DFT results

| Crystal | Space group | Functional | Remark | Result |
|---|---|---|---|---|
| rock-salt SnTe | Fm-3m | rev-vdW-DF2 | - | volume of the conventional unit cell (8 atoms) 259.1 Å³ |
| SrNiO₃ | C2/m | r2SCAN+U | - | volume of the conventional unit cell 932.8 Å³; number of formula units Z 16 |
| bct Sn | I4/mmm | GGA-PBE | doubtful | volume of the conventional unit cell (2 atoms) 55.59 Å³ |
| Zr₂SnC MAX phase | P6₃/mmc | SCAN | - | volume of the conventional unit cell 143.6 Å³; number of atoms in the cell 8; volume per atom 17.95 Å³ |
| VMoGeSi3 | Amm2 | vdW-DF | - | volume of the conventional unit cell (12 atoms) 172.8 Å³ |
| Ru₄SiGe | Pmn2₁ | r²SCAN | - | volume of the conventional unit cell 160.9 Å³; number of formula units Z 2; volume per atom 13.41 Å³ |
| La3CuO2S3 | Pnma | rVV10 | - | volume of the conventional unit cell 711.7 Å³; number of atoms in the cell 36; volume per atom 19.77 Å³ |
| BeCO₃ | C222₁ | r2SCAN0 | - | volume of the conventional unit cell 145.8 Å³; number of atoms in the cell 20 |
| AgF | P6₃/mmc | r²SCAN | - | volume of the conventional unit cell (4 atoms) 56.68 Å³; volume per atom 14.17 Å³ |
| HgInAlTe4 | I-4 | optB88-vdW | - | volume of the conventional unit cell (Z = 2) 483.4 Å³ |
| La₃PdPtGe₄ | Cm | r²SCAN | - | volume of the conventional unit cell (Z = 2) 418.6 Å³ |
| BaPtZn2Ge | I4mm | BLYP | - | volume of the conventional unit cell 235.3 Å³; number of atoms in the cell 10 |
| TiCuAl₂ | P-6m2 | EAM (force field) | - | volume of the conventional unit cell (4 atoms) 63.99 Å³; volume per atom 16.00 Å³ |
| calcite-type ScBO3 | R-3c | MACE-MPA-0 (machine-learned potential) | - | volume of the conventional unit cell (hexagonal axes) 309.4 Å³; number of formula units Z 6 |
| WN | Pnma | HSE | - | volume of the conventional unit cell (Z = 4) 80.07 Å³; volume per atom 10.01 Å³ |
| YSc2Ga2N5 | R3m | PET-OMat-S (machine-learned potential) | - | volume of the conventional unit cell (hexagonal axes) 343.4 Å³; number of atoms in the cell 30; volume per atom 11.45 Å³ |
| MoPt₇ | I4/mmm | r²SCAN | - | volume of the conventional unit cell (16 atoms) 244.5 Å³; volume per atom 15.28 Å³ |
| InAlTe₂ | P6₃mc | r2SCAN+rVV10 | - | volume of the conventional unit cell 266.2 Å³; number of formula units Z 2 |
| In4Al2B2Sb3As5 | C2 | r²SCAN | - | volume of the conventional unit cell 801.2 Å³; number of atoms in the cell 32 |
| UBC | Cmcm | r²SCAN | - | volume of the conventional unit cell (12 atoms) 141.9 Å³; volume per atom 11.82 Å³ |
| LaAg₂Sb₂ | Cmcm | r2SCAN+rVV10 | - | volume of the conventional unit cell 490.8 Å³; number of formula units Z 4 |
| CV2 | P-3m1 | DFT-LDA | - | volume of the conventional unit cell (Z = 1) 31.16 Å³ |
| WVSe₃Te | P3m1 | r2SCAN+D3(BJ) | - | volume of the conventional unit cell 259.3 Å³; number of atoms in the cell 12; volume per atom 21.60 Å³ |
| TaB₂ | R-3m | PET-OMAD-S (machine-learned potential) | - | volume of the conventional unit cell (hexagonal axes) 91.86 Å³; number of atoms in the cell 9; volume per atom 10.21 Å³ |
| NbSe2Cl2 | P-1 | HSE06+D3 | - | volume of the conventional unit cell (Z = 2) 239.3 Å³; volume per atom 23.93 Å³ |
| Sr₅Al₉ | R-3m | r²SCAN | - | volume of the conventional unit cell (hexagonal axes) 1060 Å³; number of formula units Z 3; volume per atom 25.23 Å³ |
| NaAg₂BiBr₆ | R3 | PET-OMat-S (machine-learned potential) | - | volume of the conventional unit cell (hexagonal axes, Z = 3) 938.6 Å³ |
| CsHBr₂ | I4/mcm | GGA-PBEsol | - | volume of the conventional unit cell (16 atoms) 536.4 Å³ |
| A15 Nb₃Au | - | r²SCAN | - | volume of the conventional unit cell (8 atoms) 141.9 Å³; volume per atom 17.74 Å³ |
| VCu₃ | P6₃/mmc | GGA-PBEsol | - | volume of the conventional unit cell (8 atoms) 96.91 Å³ |
| MgCd₄Te₅ | I-4 | PET-OMat-S (machine-learned potential) | - | volume of the conventional unit cell 719.1 Å³; number of formula units Z 2 |
| In2Al2PBi3 | P3m1 | GGA-PBEsol | - | volume of the conventional unit cell 252.7 Å³; number of formula units Z 1; volume per atom 31.58 Å³ |